According to r2SCAN with the coupling to phonons, La4Sn2I3 (P-3m1) has an electronic specific heat coefficient γ calculated with r2SCAN of 10.66 mJ/(mol K²).
According to r2SCAN with the coupling to phonons, Ca$_2$Pt$_2$Cu (Immm, #71) has an electronic specific heat coefficient γ calculated with r2SCAN of 4.74 mJ/(mol K²).
At the r2SCAN with the coupling to phonons level, Ho$_2$Sc$_3$Se$_6$ (C2/m, #12) shows an electronic specific heat coefficient γ calculated with r2SCAN of 17.15 mJ/(mol K²).
According to r2SCAN with the coupling to phonons, D022 TaPd3 (I4/mmm) has an electronic specific heat coefficient γ calculated with r2SCAN of 3.68 mJ/(mol K²).
According to r2SCAN with the coupling to phonons, Pr3Re2N6 (I4/mmm) has an electronic specific heat coefficient γ calculated with r2SCAN of 22.61 mJ/(mol K²).
At the r2SCAN with the coupling to phonons level, NbVB4 (P6/mmm) shows an electronic specific heat coefficient γ calculated with r2SCAN of 7.88 mJ/(mol K²).